First-principles data

PBEsol+DMFT run on Cu5NiCo2 (I4/mmm) finished: largest long-lived d-shell local moment in the paramagnetic state = 1.491 μ_B, maximum short-time (τ = 0) d-shell moment = 1.774 μ_B, quasi-particle mass in units of the bare band mass = 5.187
r2SCAN+rVV10 run on K3I2Br (P-3m1) finished: abs(CQ) for Br = 17.1 MHz, Br NQR frequency ν_NQR (highest line) = 8.54 MHz
r2SCAN+U run on FeZnF4 (Cmmm) finished: ΔHf = -2.6 eV/atom
r²SCAN run on Zn2Au2MgSr (P-3m1) finished: ρλ figure of merit along the worst transport axis = 25.7 ×10⁻¹⁶ Ω m²